{"formula": "Li4CoN2", "sg": "Pmm2", "xc": "r²SCAN", "total spin moment [μB per formula unit]": 0.00}
{"formula": "NiCoFe2Pd", "sg": "P4mm, No. 99", "xc": "HSE06", "remark": "another spin order may be lower", "total spin moment per formula unit [μB]": 9.36}
{"formula": "ZrSi", "sg": "Pnma, No. 62", "xc": "PBEsol", "total spin moment [μB per formula unit]": 0.00}
{"formula": "CoAlSi", "sg": "F-43m", "xc": "r²SCAN", "total spin moment [μB per formula unit]": 0.00}